Computed values

Calculations on Al3P2As (space group Imm2, orthorhombic) with CHGNet 0.3.0 (machine-learned potential) yield a unit-cell volume of 259.4 Å³, a number of atoms in the cell of 12 and a volume per atom of 21.62 Å³.